Computed values

When orthorhombic KSi2N3 (Cmc2_1) is calculated with r²SCAN, the bulk modulus is 200 GPa. We ran r2SCAN+rVV10 and r2SCAN on monoclinic MoO2(NO3)2 (P2_1/c) and found that its strongest infrared line is 1641 cm-1, its strongest infrared line's intensity is 1867 km/mol, its total infrared intensity is 6130 km/mol and its highest polar longitudinal frequency is 1712 cm-1. When Tl vacancy in TlLaGeSe4 (Pbca) is calculated with r2SCAN+rVV10 with HSE06 band edges (remark: further charges may be stable), the unpaired electrons (charge 0) is 1 and the unpaired electrons (charge -1) is 0.00. When orthorhombic K2PrBr5 (Pnma) is calculated with r2SCAN+rVV10, the mean phonon frequency (K) is 105 cm-1, the mean phonon frequency (Pr) is 112 cm-1 and the mean phonon frequency (Br) is 96 cm-1. We ran r²SCAN on hexagonal Zr5Pb3Se (10-10) (P6_3/mcm) (top layer Pb, then Zr) and found that its outer atoms move out from slab middle (Pb) is 0.14 Å. We ran r²SCAN on orthorhombic SrY4S6 (Cmcm) and found that its wavelength (dip in reflectance) is 520 nm and its reflectance (dip in reflectance) is 7 %. We ran r2SCAN+rVV10 with HSE06 band edges on I_{Se} in orthorhombic CsAs2Se3 (Pnma) (4c site (0.09, 0.25, 0.59)) and found that its emission width at 300 K (hole capture at charge 0) is 0.34 eV. When Heusler NbNi2Sn is calculated with r²SCAN, the lowest optical phonon at the zone centre (negative if imaginary) is 117.2 cm⁻¹. We ran r²SCAN on CrSiTe3 (R-3) and found that its volume is 29 Å³ per atom. We ran HSE06 on Sm2Mo2O7 (I41/a) (remark: 4f levels left out) and found that its calculated least direct gap is 1.37 eV. We ran r2SCAN+U on triclinic MgMn4O8 (P-1) and found that its electron effective mass is 1.80 electron masses. When orthorhombic Hf3O3N2 (Cmc2_1) is calculated with r²SCAN, the electrons per atom (filled shells, Hf 5d) is 1.8, the band centre from the valence band top (filled shells, Hf 5d) is -3.45 eV, the electrons per atom (filled shells, O 2p) is 4.9, the band centre from the valence band top (filled shells, O 2p) is -3.96 eV, the electrons per atom (filled shells, N 2p) is 4.2 and the band centre from the valence band top (filled shells, N 2p) is -1.49 eV. When La2Cu3Al (P63/mmc) is calculated with r²SCAN, the nearest neighbours (Cu–Al) is 2.60 Å and the nearest neighbours (La–Cu) is 3.05 Å. When orthorhombic Cs2P3 (Fddd) is calculated with HSE06, the calculated least direct gap is 1.81 eV and the calculated band gap with spin-orbit coupling is 1.70 eV. When hexagonal K2ReH9 (P-62m) is calculated with HSE06, the formation energy is -0.3 eV per atom. We ran HSE06 on tetragonal In2PtAg (P4/mmm) (remark: doubtful: it includes the strain energy of another functional's geometry) and found that its formation energy is -0.3 eV per atom. When Ta4PtC2 (Cmcm) is calculated with r²SCAN, the unscreened plasma energy of free electrons is 3.40 eV, the least unscreened plasma energy over polarisations is 2.35 eV, the lowest plasmon is 21.88 eV, the sunlight absorbed by an opaque piece is 41 %, the daylight through a 10 nm film is 23 % and the width of hyperbolic range is 0.00 eV. We ran HSE06 on rhombohedral Zr2FeAl3 (R-3m) and found that its density of states within about 0.4 eV of the Fermi level is 0.556 states/eV per atom, its spin polarisation near the Fermi level is 2.09 % and its largest spin moment on one atom is 3.217 μB. We ran HSE06 on tetragonal Zr3Pd5 (P4/mmm) and found that its density of states within about 0.4 eV of the Fermi level is 0.428 states/eV per atom. We ran r²SCAN on Rh5Pt4 (I4/mmm) and found that its absorption of a small sphere in water (400 to 700 nm) is 7.5 μm²/μm³ and its absorption of a small sphere in water (700 to 1350 nm) is 1.5 μm²/μm³. When amorphous In2O3-ZnO-Ga2O3-SnO2 (molar ratio 50.4:33.1:7.1:9.4) is calculated with r2SCAN+rVV10 (remark: a learned potential made the glass), the harmonic heat capacity (500 K) is 0.447 J/(g K) and the harmonic heat capacity (600 K) is 0.459 J/(g K). When HfTiSi (P-62m) is calculated with PBEsol, the bulk modulus is 153 GPa. We ran r2SCAN+SOC on tetragonal Zr2FeCu (P4/mmm) and found that its orbital moments (spins along c, Fe) is 0.038 μB. We ran r²SCAN on rhombohedral Li8SnO6 (R-3) and found that its mean phonon frequency (Li) is 444 cm-1, its mean phonon frequency (Sn) is 210 cm-1 and its mean phonon frequency (O) is 406 cm-1.